DFT results

According to SevenNet-0 (machine-learned potential), TaNi$_{2}$Au (Fmmm, #69) has a volume of the conventional unit cell (16 atoms) of 225.0 Å³.
According to r2SCAN+U, Ti$_{16}$O$_{31}$ (Cm, #8) has a volume of the conventional unit cell of 1016 Å³ and a number of atoms in the cell of 94.
At the r2SCAN level, Ni$_{3}$Ir (Cmmm, #65) shows a volume of the unit cell of 93.52 Å³ and a number of formula units Z of 2.
According to r2SCAN, CsAcNb$_{2}$O$_{7}$ (P4/mmm, #123) has a cell volume V (11 atoms) of 176.2 Å³ and a volume per atom of 16.02 Å³.
According to PET-OMat-S (machine-learned potential), ordered NiGe$_{0.5}$Si$_{0.5}$ (Pmm2, #25) has a volume of the conventional unit cell of 49.62 Å³ and a number of atoms in the cell of 4.
According to r2SCAN, Ni$_{15}$Cu$_{4}$Ga (P4/mmm, #123) has a unit cell volume (20 atoms) of 215.4 Å³ and a volume per atom of 10.77 Å³.
At the r2SCAN level, MnNiPdZn$_{2}$ (P2/m, #10) shows a conventional cell volume (Z = 2) of 131.6 Å³ and a volume per atom of 13.16 Å³.
According to r2SCAN, SnSi$_{2}$ (Imma, #74) has a volume of the unit cell of 291.4 Å³ and a number of formula units Z of 4.